Computed values

With r²SCAN, we obtain for an isolated Zn solute atom in Nb2N3 [Pnma, no. 62] a zinc heat of solution of 1.66 eV, a solution enthalpy ΔH_sol of Zn at the solid solubility limit of 2.04 eV and a volume change per Zn solute atom of -0.1 Å³.